NiCl2 (No. 186), 2D form, 2-layer slab
functional: LDA
cleaving energy: 0.16 J m⁻²

Nb3SBr7 (No. 156), 2D form, 3-layer slab
functional: MACE-MPA-0+D3(BJ) (machine-learned potential)
cleaving energy: 0.33 J m⁻²